Calculated properties

Q: What does LDA give for KPb2 (Fd-3m)?
A: The conventional cell volume is 802.1 Å³ and the number of formula units Z is 8.

Task: estimate the r2SCAN result for stannite Cu2BeSnS4.
Answer: cell volume 293.0 Å³ and number of atoms in the cell 16

Q: What does r2SCAN give for IrPd2Ge4 (P-1)?
A: The volume of the conventional unit cell is 117.1 Å³, the number of atoms in the cell is 7 and the volume per atom is 16.72 Å³.

Task: estimate the HSE06+D3 result for CuAlS2 (copper aluminium disulphide) (Cm).
Answer: cell volume 287.2 Å³ and number of formula units Z 4

Task: estimate the PBEsol result for La4Pt6ZnHgSn8 (I-42m).
Answer: unit cell volume 902.5 Å³ and number of atoms in the cell 40

Task: estimate the r2SCAN result for TiNbCN (R3m).
Answer: conventional cell volume (hexagonal axes) 249.8 Å³, number of atoms in the cell 24 and volume per atom 10.41 Å³

Q: What does SevenNet-l3i5+D3(BJ) (machine-learned potential) give for SbAsN2O2 (P1)?
A: The cell volume V is 101.3 Å³ and the number of formula units Z is 1.

Q: What does r2SCAN give for Sr2SiB2O7 (P-421m)?
A: The conventional cell volume (24 atoms) is 267.1 Å³.

Q: What does r2SCAN give for NaGe5 (P-421m)?
A: The unit-cell volume is 247.7 Å³ and the number of atoms in the cell is 12.

Task: estimate the r2SCAN result for ZrMo2O5 (P1).
Answer: unit-cell volume 760.3 Å³ and number of atoms in the cell 64

Task: estimate the PBEsol result for HfTa2Al4 (I4/mmm).
Answer: cell volume V (14 atoms) 238.9 Å³ and volume per atom 17.07 Å³

Q: What does LDA give for PbC (R-3m)?
A: The cell volume V (hexagonal axes, Z = 6) is 243.0 Å³.

Task: estimate the PET-OMat-S (machine-learned potential) result for Si4CGe3 (I-42m).
Answer: cell volume 292.4 Å³, number of atoms in the cell 16 and volume per atom 18.27 Å³

Q: What does r2SCAN give for Co5Ni (P-62m)?
A: The cell volume (Z = 1) is 63.60 Å³ and the volume per atom is 10.60 Å³.

Task: estimate the r2SCAN+U result for Cs2NaNiF6 (C2/m).
Answer: conventional cell volume (40 atoms) 664.0 Å³ and volume per atom 16.60 Å³

Task: estimate the r2SCAN+rVV10 result for TlMo3S3 (P63/m).
Answer: unit-cell volume (Z = 2) 287.4 Å³

Task: estimate the PET-OMat-S+D3(BJ) (machine-learned potential) result for PSeCl (P3m1).
Answer: volume of the unit cell (Z = 1) 66.57 Å³

Q: What does r2SCAN give for Zn2Si2AsP3 (C2)?
A: The cell volume is 312.2 Å³ and the number of formula units Z is 2.

Q: What does PET-OMat-S (machine-learned potential) give for MgLi2SiTe4 (I-42m)?
A: The unit cell volume is 493.1 Å³ and the number of formula units Z is 2.

Q: What does MACE-MPA-0 (machine-learned potential) give for KNdSe2 (R-3m)?
A: The cell volume V (hexagonal axes) is 382.1 Å³ and the number of atoms in the cell is 12.

Task: estimate the PET-MAD-S 1.6+D3(BJ) (machine-learned potential) result for LaOAt (P4/nmm).
Answer: unit-cell volume (Z = 2) 162.6 Å³

Q: What does r2SCAN+rVV10 give for CuInGeSe4 (I-4)?
A: The volume of the conventional unit cell (Z = 2) is 351.5 Å³ and the volume per atom is 25.11 Å³.

Q: What does MACE-MPA-0 (machine-learned potential) give for Ge2BiSbTe2Se3 (Cm)?
A: The volume of the unit cell is 544.3 Å³ and the number of atoms in the cell is 18.

Task: estimate the r2SCAN+D3(BJ) result for Ti3PtS8 (P-3m1).
Answer: unit cell volume (12 atoms) 229.5 Å³

Q: What does r2SCAN give for ordered Sn0.25Ge0.75 (P63mc)?
A: The unit cell volume is 206.4 Å³ and the number of atoms in the cell is 8.

Task: estimate the BEEF-vdW result for Sc5Fe (P-1).
Answer: conventional cell volume 128.6 Å³, number of atoms in the cell 6 and volume per atom 21.43 Å³

Q: What does PET-OMAD-S (machine-learned potential) give for TaTi2N3 (Amm2)?
A: The unit-cell volume is 118.6 Å³ and the number of formula units Z is 2.

Q: What does PBE give for NiFe (Pm-3m)?
A: The volume of the conventional unit cell is 23.18 Å³ and the number of atoms in the cell is 2.

Task: estimate the r2SCAN+rVV10 result for Cs2KPuI6 (Fm-3m).
Answer: cell volume 2022 Å³ and number of atoms in the cell 40

Task: estimate the PBEsol result for Ni3Fe (I4/mmm).
Answer: conventional cell volume 84.74 Å³ and number of formula units Z 2

Q: What does RPBE give for L12 YbIn3?
A: The unit-cell volume is 106.8 Å³ and the number of formula units Z is 1.

Q: What does MACE-MPA-0 (machine-learned potential) give for HfTiGe2 (Pmmn) (remark: doubtful)?
A: The unit-cell volume is 140.1 Å³, the number of formula units Z is 2 and the volume per atom is 17.52 Å³.